Calculated properties

With r2SCAN, we obtain for a (111)-oriented Co7NiSi16 surface (Fm-3m) (terminated by 4 Si over 4 Co) a workfunction of 5.19 eV.

With r2SCAN, we obtain for a (10-11)-oriented Hf3ZrN4 surface (P6_3/mmc) (terminated by Zr (out of ZrN) over N, N (out of HfN2), Hf, HfN (out of HfN2), Zr (out of ZrN), Hf, N (out of ZrN), N, 2 N (out of HfN2), Hf, Hf, Hf, HfN (out of HfN2) and N) a workfunction of 2.82 eV.

Calculations on a (110)-oriented TaNi4Pd surface (F-43m) (terminated by 2 Ni over TaNi2Pd) with r2SCAN yield a workfunction of 4.31 eV.

With r2SCAN, we obtain for a (100)-oriented L12 lanthanum tristannide surface (terminated by 2 Sn over LaSn) a workfunction of 4.46 eV.